Simulation summary

According to hybrid DFT (HSE06), AgPd2W [P4/mmm] (+1.5% (001) biaxial strain) has a lowest ω_opt(Γ) (< 0 if imaginary) of 91.07 cm-1.
According to r2SCAN with HSE06's shift, amorphous Ge46Sb16Se38 (remark: a learned potential made the glass; this method failed a lab check: Tauc gap, between like materials) has a calculated Tauc optical gap of 0.673 eV.
According to hybrid DFT (HSE06), MnNaKCl4 [P2_1/m] has a magnitude of the largest Mn magnetic moment within atomic spheres of 4.30 μB.
According to DFT (r2SCAN), Al2MgLa4SiO12 [R-3] has a ΔEf of -3.48 eV/atom.
At the WC level, AlPtY [P-62m] shows an average volume per atom of 19.3 Å3/atom.
According to r2SCAN+rVV10, Y6WTe2 [P-62m] has a ΔEf of -0.61 eV/atom.
According to DFT (r2SCAN), gallium(II) sulfide [Pnnm] has a ρ of 3.700 g/cm3, a mean NN distance of 2.318 Å, a lattice constant a of 5.476 Å, a unit cell dimension b of 9.135 Å, a lattice parameter c of 3.653 Å and a mean Ga-site bond distance (CN = 4) of 2.357 Å. As measured, GaS (hexagonal (lamellar), P63/mmc) has a density of 3.86 g/cm³.
According to r2SCAN+rVV10, the SrCO3(001) (Pnma)/InGaO3(0001) (P6_3/mmc) interface has an ideal work of separation (W_sep) of 0.90 J m⁻², a smallest cross-interface atomic separation of 1.96 Å and an interfacial dipole of -2.10 eV.
According to DFT-PBEsol, Hf2CN [C2/m] has a N(E) within ~0.2 eV of EF of 0.219 states/eV per atom.
According to r2SCAN+rVV10, PaNaBr6 [C2/m] has an effective hole mass along a direction tilted 12° from the c axis of 2.9 m0, a mh* along b of 5.6 m0 and an effective hole mass along a direction tilted 12° from the normal to the b–c plane of 7.0 m0.
According to DFT (r2SCAN), Lu7Te [Cmcm] has an ωp of 2.01 eV, an rms electron group velocity at EF of 2.16 ×10⁵ m/s, an electrical resistivity times electron MFP of 28.5 ×10⁻¹⁶ Ω m², a lowest Drude plasma frequency of 1.12 eV, a maximum plasma frequency of 3.07 eV and a ρ0λ along the best axis of 13.0 ×10⁻¹⁶ Ω m².
According to r2SCAN+rVV10 with HSE06 band edges, a Sb interstitial (Sb_i) in antimony thiophosphate [P-1] (remark: further charges may be stable) has a ZPL (h⁺ capture at q = -1) of 1.45 eV, a reorganisation energy λ for hole capture by a centre of charge -1 of 0.45 eV, a vertical emission energy for radiative hole capture by the -1 state of 0.99 eV and an emission linewidth at 300 K for hole capture by the -1 charge state of 0.38 eV.
According to DFT (r2SCAN), CuRh2Y2Si3 [Amm2] has a high-energy cut-off of the phonon spectrum of 53 meV.
According to revTPSS, alpha-bismuth triborate [C2] has a ΔEf of -2.14 eV/atom.
According to DFT-PBEsol, B6P2AsSb3 [P3m1] has a lowest ω_opt(Γ) (< 0 if imaginary) of 65.68 cm-1.
At the SevenNet-l3i5 (machine-learned potential) level, OsRb2O2F4 [C2/m] (under +0.75% shear between [010] and [100]) shows an E_strained − E_unstrained of 0.033 meV/atom and a shearing stress (τ) of 0.082 GPa.